Computed values

compound	space group	functional	result
Cu2InGaS4	I-4	DFT (r2SCAN)	hole effective mass in the ab plane 1.1 m_e; hole effective mass along c 0.98 m_e
rhombohedral Zr₃CaK₂O₈	R3m	DFT (r2SCAN)	hole effective mass in the ab plane 3.4 m_e; hole effective mass along c 15 m_e
monoclinic thallium iron trichloride	C2/c	r2SCAN+U+rVV10	hole effective mass along the a axis 34 m_e
triclinic C₃H₁₁N₁₁O₃	P1̄	r2SCAN+rVV10	m_h* at 28° from [101] 2.1 m_e; m_h* at 10° from [11̄1̄] 4.8 m_e; m_h* at 23° from [011̄] 9.5 m_e